{"compound": "triclinic Ni5Nb2Te6", "space_group": "P-1, no. 2", "method": "r2SCAN meta-GGA", "calculated electronic band gap [eV]": 0.0}
{"compound": "Ti4NbV3Si4", "space_group": "I-42m", "method": "SevenNet-l3i5 (machine-learned potential)", "single-crystal elastic constant C44 [GPa]": 82.60, "Poisson's ratio (Voigt–Reuss–Hill average)": 0.380, "polycrystalline P-wave velocity [km/s]": 6.662, "shear sound speed (polycrystalline) [km/s]": 2.935, "elastic-constant Debye temperature TD [K]": 399.1}
{"compound": "rhombohedral Zn4NaAs3", "space_group": "R-3m, no. 166", "method": "r2SCAN meta-GGA", "effective mass of conduction electrons within the a–b plane [m_0]": 0.22, "electron mass parallel to the c-axis [m_0]": 0.38}
{"compound": "monoclinic Sn4Pd2Y3", "space_group": "C2/m, no. 12", "method": "r2SCAN meta-GGA", "incompressibility [GPa]": 72}
{"compound": "tetragonal TiLaGe (1 0 0) surface", "space_group": "P4/nmm, no. 129", "system": "10.3 Å film", "method": "DFT (PBEsol)", "work function [eV]": 3.2}
{"compound": "NaNbO2F2", "space_group": "P21", "method": "r²SCANh", "remark": "without LO-TO splitting", "ω_max(Γ) [1/cm]": 936}
{"compound": "La2(SeO4)3", "space_group": "C2/c", "method": "r²SCAN shifted to the HSE06 gap", "long-wavelength index of refraction": 1.72, "high-frequency dielectric constant ε∞": 2.95, "index of refraction at 589 nm": 1.74, "Δn (long-wavelength limit)": 0.032, "optical birefringence at 589 nm": 0.034, "V-number": 51}
{"compound": "monoclinic ordered InZrSe1.5S1.5", "space_group": "Pm, no. 6", "method": "HSE06 hybrid DFT", "ΔHf [eV per atom]": -1.0}
{"compound": "orthorhombic Rh2YLa", "space_group": "Amm2, no. 38", "method": "r2SCAN meta-GGA", "ΔHf [eV per atom]": -0.8}
{"compound": "rhombohedral MgBi2Te4", "space_group": "R-3m, no. 166", "method": "HSE06 hybrid DFT", "calculated electronic band gap [eV]": 1.2}
{"compound": "NbMnIrGa", "space_group": "F-43m", "method": "r2SCAN meta-GGA", "unscreened free-carrier plasma energy ħω_p [eV]": 2.68, "lowest plasmon energy ħω_pl [eV]": 16.24, "fraction of incident sunlight absorbed by an opaque specimen [%]": 47, "visible light transmittance of a 10 nm film [%]": 19, "interband ε2 averaged over 800–2500 nm": 30}
{"compound": "BaGaBi", "space_group": "P3m1", "method": "r²SCAN+rVV10", "ΔHf [eV per atom]": -0.7}
{"compound": "rhombohedral LaGaO3", "space_group": "R-3c", "system": "O migration by the vacancy mechanism, charge: -2, path: the easiest that leads in all three directions", "method": "r²SCAN on a learned potential's paths", "migration barrier Em for 3D percolation [eV]": 0.50}
{"compound": "VRh2Ni", "space_group": "P4/mmm", "method": "LDA+SOC", "density of states within about 0.2 eV of the Fermi energy [states/eV per atom]": 1.008}
{"compound": "orthorhombic PtVTa2", "space_group": "Ama2, no. 40", "method": "r2SCAN meta-GGA", "g(EF) [per eV per atom]": 0.82}
{"compound": "orthorhombic SnPd5Sc6", "space_group": "Cmmm, no. 65", "system": "119Sn Mössbauer spectrum", "method": "r2SCAN meta-GGA", "Sn IS vs. CaSnO3 or SnO2 [mm/s]": 1.85, "Sn quadrupole splitting [mm/s]": -0.16, "EFG Vzz (Sn) [×10²¹ V/m²]": 1.92, "EFG asymmetry parameter η at the Sn site": 0.03}